First-principles data

Q: What does r2SCAN+rVV10 give for Na3Mn2UTe6 (space group C2/m)?
A: The N(E_F) including spin-orbit coupling is 0.07 per eV per atom.

Q: What does r2SCAN give for TiTaZn4 (space group Pmmm)?
A: The N(E_F) including spin-orbit coupling is 0.49 per eV per atom and the cohesive energy E_c including the spin-orbit interaction is 3.13 eV/atom.

Task: estimate the r2SCAN result for TaCoRh2 (space group P4/mmm).
Answer: N(E_F) including spin-orbit coupling 0.52 per eV per atom and cohesive energy E_c including the spin-orbit interaction 6.13 eV/atom

Q: What does r2SCAN give for RhAu2Zn5 (space group I4/mmm)?
A: The N(E_F) including spin-orbit coupling is 0.25 per eV per atom.

Q: What does r2SCAN give for Fe₈WZr₃ (space group R3m, rhombohedral)?
A: The N(E_F) including spin-orbit coupling is 0.65 per eV per atom and the cohesive energy E_c including the spin-orbit interaction is 5.17 eV/atom.

Q: What does r2SCAN give for α-U₂N₃?
A: The N(E_F) including spin-orbit coupling is 0.74 per eV per atom.

Task: estimate the r2SCAN result for Sn₂Al₃AuLa₃ (space group P6̄2m, hexagonal).
Answer: N(E_F) including spin-orbit coupling 0.48 per eV per atom

Task: estimate the r2SCAN+rVV10 result for AgYbSe₂ (space group P2₁2₁2₁, orthorhombic).
Answer: N(E_F) including spin-orbit coupling 0.75 per eV per atom

Task: estimate the r2SCAN result for Co₂ThGeC (space group Cmcm, orthorhombic).
Answer: N(E_F) including spin-orbit coupling 0.53 per eV per atom

Q: What does r2SCAN give for ZnHg₃Rb₂F₁₂ (space group R3̄m, rhombohedral)?
A: The N(E_F) including spin-orbit coupling is 0.27 per eV per atom.

Task: estimate the r2SCAN result for Al₂IrBa (space group R3m, rhombohedral).
Answer: N(E_F) including spin-orbit coupling 0.44 per eV per atom

Q: What does r2SCAN+rVV10 give for Pa₂RbSe₅ (space group Immm, orthorhombic)?
A: The N(E_F) including spin-orbit coupling is 0.56 per eV per atom.